Y2S2Se (Immm) by r2SCANh+SOC → conventional cell volume 276.3 Å³, number of formula units Z 2